{"compound": "HfSnSi2O8", "space_group": "I-4m2", "method": "GGA-PBEsol", "m_e* [m_0]": 0.42}
{"compound": "rhombohedral In₂O₃", "method": "M06-SX", "m_e* [m_0]": 0.20, "expt.": "In2O3 (cubic, Ia-3): electron mass 0.3 m_e"}
{"compound": "InGa₂AlSb₄", "space_group": "I4̄, No. 82", "method": "r²SCAN", "m_e* [m_0]": 0.04}
{"compound": "AgHBr₃", "space_group": "P1̄, No. 2", "method": "r2SCAN+rVV10", "m_e* [m_0]": 5.40}